Formula; Space group; System; Theory; Result
Sc8PdCu2; C2/m; -; r²SCAN; "3d orbital population per Sc atom (occupied states) 1.9; centre of gravity of the occupied Sc 3d states with respect to the Fermi energy -1.32 eV; 4d orbital population per Pd atom (occupied states) 9.2; centre of gravity of the occupied Pd 4d states with respect to the Fermi energy -3.87 eV; 3d orbital population per Cu atom (occupied states) 9.6; centre of gravity of the occupied Cu 3d states with respect to the Fermi energy -3.54 eV"
Zr2Ti3Ge4; P21/c; -; r²SCAN; ρλ figure of merit along the worst transport axis 29.4 ×10⁻¹⁶ Ω m²
SrYCuTe2Se; Cmcm, no. 63; -; r²SCAN+rVV10; "hull distance 8 meV atom⁻¹; atomization energy per atom 4.57 eV/atom; density ρ 5.84 g/cm³; heat of formation with spin-orbit effects included -1.538 eV/atom"
Zr5Se8; Cm; -; r²SCAN+rVV10; cell volume per atom 23.6 Å³ per atom
Nb2WRh9; P4/mmm, no. 123; -; r²SCAN; ρλ figure of merit along the worst transport axis 11.5 ×10⁻¹⁶ Ω m²
RbSbTeO6; P312, no. 149; -; r²SCAN; "stiffness matrix element C11 176 GPa; stiffness matrix element C12 85.3 GPa; stiffness matrix element C13 18.8 GPa; stiffness matrix element C33 48.3 GPa; stiffness matrix element C44 14.6 GPa; stiffness matrix element C15 -5.8 GPa"
SrMg11Au; C2/m, no. 12; -; r²SCAN; stiffness matrix element C46 -0.1 GPa
NaAsS2; P21/c; -; r²SCAN+rVV10; K_0 23 GPa
RbVCl3; P63/mmc, no. 194; on the lattice of CsVCl3; MACE-MPA-0 (machine-learned potential); minimum optical phonon frequency ω_min at the Γ point (imaginary modes negative) 20.85 cm-1
Ba2CuO2F2; I4/mmm, no. 139; -; PBEsol; minimum optical phonon frequency ω_min at the Γ point (imaginary modes negative) 82.60 cm-1
CaCuGe; P-6m2, no. 187; -; r²SCAN; "reflectivity at 450 nm 53 %; reflectivity at 550 nm 40 %; reflectivity at 633 nm 55 %; reflectivity at 650 nm 58 %"
CuCoAs2O7; P1, no. 1; -; HSE06; "ε_∞ 3.54; optical index n 1.88; optical birefringence 0.061; below-bandgap Fresnel reflectance 0.093; electronic polarizability 14.4 Å³ per formula unit"